{"formula": "antifluorite sodium sulphide", "xc": "PBE0", "volume of the unit cell (12 atoms) [Å³]": 277.4}
{"formula": "monoclinic GeSi3", "sg": "P2/m, No. 10", "xc": "TPSS", "volume of the unit cell [Å³]": 167.9, "number of formula units Z": 2, "volume per atom [Å³]": 20.99}
{"formula": "cubic ordered SrZr0.5Ti0.5O3", "sg": "Fm-3m, No. 225", "xc": "rigid-ion Morse (force field)", "volume of the unit cell [Å³]": 525.8, "number of atoms in the cell": 40}
{"formula": "Ti3V2C5", "sg": "C2/m", "xc": "r²SCAN", "volume of the unit cell (20 atoms) [Å³]": 191.9, "volume per atom [Å³]": 9.596}
{"formula": "hexagonal antiperovskite NaBa3N", "xc": "r²SCAN", "volume of the unit cell (10 atoms) [Å³]": 435.2}
{"formula": "monoclinic FrCeAgTe3", "sg": "P21/m, No. 11", "xc": "r²SCAN+rVV10", "volume of the unit cell [Å³]": 461.6, "number of atoms in the cell": 12, "volume per atom [Å³]": 38.47}
{"formula": "Zr5Cd2PbB8", "sg": "P3m1", "xc": "r²SCAN", "volume of the unit cell [Å³]": 216.2, "number of atoms in the cell": 16}
{"formula": "cubic perovskite BTO", "xc": "PET-OMAD-S+D3(BJ) (machine-learned potential)", "volume of the unit cell (Z = 1) [Å³]": 61.48, "volume per atom [Å³]": 12.30}
{"formula": "orthorhombic Fe5Sb4", "sg": "Imm2, No. 44", "xc": "PBEsol", "volume of the unit cell [Å³]": 285.1, "number of formula units Z": 2}
{"formula": "Y3Si6N11", "sg": "P4bm", "xc": "r²SCAN", "volume of the unit cell [Å³]": 475.2, "number of formula units Z": 2, "volume per atom [Å³]": 11.88}
{"formula": "tetragonal Ca3Ti2O7", "sg": "I4/mmm, No. 139", "xc": "PET-MAD-S 1.6 (machine-learned potential)", "volume of the unit cell (Z = 2) [Å³]": 287.8}
{"formula": "awaruite (FeNi3)", "xc": "AM05", "volume of the unit cell (4 atoms) [Å³]": 42.36}
{"formula": "rhombohedral BaScHf2N4", "sg": "R-3m, No. 166", "xc": "r²SCAN", "volume of the unit cell (hexagonal axes, Z = 3) [Å³]": 323.0, "volume per atom [Å³]": 13.46}
{"formula": "tetragonal Ti2Ag2NiCuZn2", "sg": "P-4m2, No. 115", "xc": "r²SCAN", "volume of the unit cell [Å³]": 115.5, "number of atoms in the cell": 8, "volume per atom [Å³]": 14.43}
{"formula": "monoclinic KAlSe2", "sg": "C2, No. 5", "xc": "PBEsol", "volume of the unit cell [Å³]": 536.2, "number of formula units Z": 4}
{"formula": "cubic lanthanum cobaltite", "sg": "Pm-3m, No. 221", "xc": "PBEsol", "volume of the unit cell (5 atoms) [Å³]": 54.03}
{"formula": "orthorhombic Ge4SSe3", "sg": "Pmc21, No. 26", "xc": "rev-vdW-DF2", "volume of the unit cell [Å³]": 365.4, "number of formula units Z": 2, "volume per atom [Å³]": 22.84}
{"formula": "MgCdS2", "sg": "I-42d", "xc": "PET-OMAD-S (machine-learned potential)", "volume of the unit cell [Å³]": 377.2, "number of formula units Z": 4}
{"formula": "monoclinic NiPd3Ti4", "sg": "Cm, No. 8", "xc": "EAM (force field)", "remark": "doubtful", "volume of the unit cell (Z = 2) [Å³]": 258.2}
{"formula": "orthorhombic bismuth selenoiodide (BiSeI)", "sg": "Pnma, No. 62", "xc": "r²SCANh", "volume of the unit cell (Z = 4) [Å³]": 419.0}
{"formula": "rhombohedral CaMg3Ge8", "sg": "R-3m, No. 166", "xc": "AM05", "volume of the unit cell (hexagonal axes) [Å³]": 776.1, "number of atoms in the cell": 36}
{"formula": "RhPtInSb", "sg": "Pmn21", "xc": "r²SCAN+rVV10", "volume of the unit cell [Å³]": 151.9, "number of formula units Z": 2}
{"formula": "Lu4InGaN6", "sg": "P2/m", "xc": "PET-OMat-S (machine-learned potential)", "volume of the unit cell (12 atoms) [Å³]": 153.1}
{"formula": "rhombohedral indium monosulfide (InS)", "sg": "R-3m, No. 166", "xc": "MACE-MPA-0+D3(BJ) (machine-learned potential)", "volume of the unit cell (hexagonal axes) [Å³]": 325.2, "number of formula units Z": 6, "volume per atom [Å³]": 27.10}